Computed values

| compound | space group | case | functional | remark | result |
|---|---|---|---|---|---|
| AgZnAlF6 | P-31c | electrons | HSE06+SOC | - | Seebeck coefficient at 600 K and a carrier concentration of 1e+18 cm⁻³ -502 μV/K; Seebeck coefficient at 600 K and a carrier concentration of 1e+19 cm⁻³ -306 μV/K; Seebeck coefficient at 600 K and a carrier concentration of 1e+20 cm⁻³ -133 μV/K |
| BaAl2(P2O7)2 | P-1 | electrons | HSE06+SOC | - | Seebeck coefficient at 600 K and a carrier concentration of 1e+18 cm⁻³ -524 μV/K; Seebeck coefficient at 600 K and a carrier concentration of 1e+19 cm⁻³ -327 μV/K; Seebeck coefficient at 600 K and a carrier concentration of 1e+20 cm⁻³ -147 μV/K; Seebeck coefficient at 600 K and a carrier concentration of 1e+21 cm⁻³ -30 μV/K |
| TmBi$_2$O$_4$Br | P4/mmm | electron carriers | r²SCAN+SOC | - | Seebeck coefficient at 600 K and a carrier concentration of 1e+18 cm⁻³ -430 μV/K; Seebeck coefficient at 600 K and a carrier concentration of 1e+19 cm⁻³ -238 μV/K; Seebeck coefficient at 600 K and a carrier concentration of 1e+20 cm⁻³ -85 μV/K |
| SnHgRb2Te4 | I-42m, No. 121 | n-type carriers | HSE06+SOC | - | Seebeck coefficient at 600 K and a carrier concentration of 1e+18 cm⁻³ -427 μV/K; Seebeck coefficient at 600 K and a carrier concentration of 1e+19 cm⁻³ -235 μV/K; Seebeck coefficient at 600 K and a carrier concentration of 1e+20 cm⁻³ -89 μV/K |
| AgCoS$_2$ | R$\bar{3}$m | holes | HSE06+SOC | - | Seebeck coefficient at 600 K and a carrier concentration of 1e+18 cm⁻³ 608 μV/K; Seebeck coefficient at 600 K and a carrier concentration of 1e+19 cm⁻³ 412 μV/K; Seebeck coefficient at 600 K and a carrier concentration of 1e+20 cm⁻³ 230 μV/K; Seebeck coefficient at 600 K and a carrier concentration of 1e+21 cm⁻³ 88 μV/K |
| Th$_2$AlH$_4$ | I4/mcm | electron carriers | HSE06+SOC | - | Seebeck coefficient at 600 K and a carrier concentration of 1e+18 cm⁻³ 7 μV/K; Seebeck coefficient at 600 K and a carrier concentration of 1e+19 cm⁻³ 7 μV/K; Seebeck coefficient at 600 K and a carrier concentration of 1e+20 cm⁻³ 7 μV/K; Seebeck coefficient at 600 K and a carrier concentration of 1e+21 cm⁻³ 5 μV/K |
| Ga$_4$GeSb$_2$Te | I$\bar{4}$2m | electron carriers | r²SCAN+SOC | The undoped crystal's own electrons and holes change the coefficient by 10 μV/K or more up to 10¹⁸ per cm³ at 600 K and up to 10¹⁹ at 900 K, and the second set's often at heavier doping and lower temperature too. Those values hang on the gap, and on giving electrons and holes the same relaxation time. r2SCAN usually makes a gap too narrow. HSE06 gives these bands a gap of 0.74 eV | Seebeck coefficient at 600 K and a carrier concentration of 1e+18 cm⁻³ -384 μV/K; Seebeck coefficient at 600 K and a carrier concentration of 1e+19 cm⁻³ -238 μV/K; Seebeck coefficient at 600 K and a carrier concentration of 1e+20 cm⁻³ -108 μV/K |
| langasite-type barium tantalum gallium silicate | - | holes | HSE06+SOC | - | Seebeck coefficient at 600 K and a carrier concentration of 1e+18 cm⁻³ 766 μV/K; Seebeck coefficient at 600 K and a carrier concentration of 1e+19 cm⁻³ 568 μV/K; Seebeck coefficient at 600 K and a carrier concentration of 1e+20 cm⁻³ 370 μV/K; Seebeck coefficient at 600 K and a carrier concentration of 1e+21 cm⁻³ 174 μV/K |
| GeF2 | P212121 | electrons | HSE06+SOC | - | Seebeck coefficient at 600 K and a carrier concentration of 1e+18 cm⁻³ -662 μV/K; Seebeck coefficient at 600 K and a carrier concentration of 1e+19 cm⁻³ -464 μV/K; Seebeck coefficient at 600 K and a carrier concentration of 1e+20 cm⁻³ -274 μV/K; Seebeck coefficient at 600 K and a carrier concentration of 1e+21 cm⁻³ -130 μV/K |
| δ-GaSe | P63mc | holes | r²SCAN+SOC | - | Seebeck coefficient at 600 K and a carrier concentration of 1e+18 cm⁻³ 542 μV/K; Seebeck coefficient at 600 K and a carrier concentration of 1e+19 cm⁻³ 344 μV/K; Seebeck coefficient at 600 K and a carrier concentration of 1e+21 cm⁻³ 34 μV/K |
| PrCoAl$_4$ | Pmma | electron carriers | r²SCAN+SOC | The undoped crystal's own electrons and holes change the coefficient by 10 μV/K or more up to 10²¹ per cm³ at 300 K, up to 10²¹ at 600 K and up to 10²¹ at 900 K, and the second set's often at heavier doping and lower temperature too. Those values hang on the overlap, and on giving electrons and holes the same relaxation time. In the DFT code and without spin-orbit coupling, HSE06 gives these bands no gap | Seebeck coefficient at 600 K and a carrier concentration of 1e+18 cm⁻³ -10 μV/K; Seebeck coefficient at 600 K and a carrier concentration of 1e+19 cm⁻³ -10 μV/K; Seebeck coefficient at 600 K and a carrier concentration of 1e+20 cm⁻³ -12 μV/K; Seebeck coefficient at 600 K and a carrier concentration of 1e+21 cm⁻³ -25 μV/K |
| BaHfOS$_2$ | P4/mmm | electron carriers | HSE06+SOC | - | Seebeck coefficient at 600 K and a carrier concentration of 1e+18 cm⁻³ -481 μV/K; Seebeck coefficient at 600 K and a carrier concentration of 1e+19 cm⁻³ -286 μV/K; Seebeck coefficient at 600 K and a carrier concentration of 1e+20 cm⁻³ -117 μV/K |